Ba2PdPt3In4 in P-4m2, #115
functional: r²SCAN
electric field gradient (EFG) Vzz at barium nuclei: -1.22 ×10²¹ V/m²
EFG asymmetry parameter η at the Ba site: 0.59
abs(CQ) for Ba: 6.96 MHz
maximum barium nuclear quadrupole resonance (NQR) frequency: 3.67 MHz
electric field gradient (EFG) Vzz at palladium nuclei: 9.18 ×10²¹ V/m²
EFG asymmetry parameter η at the Pd site: 0.00

rutile SnO2 in P42/mnm, +3% biaxial strain in the (100) plane
functional: HSE
lowest Γ-point phonon frequency excluding acoustic modes (imaginary reported as negative): 149.1 cm⁻¹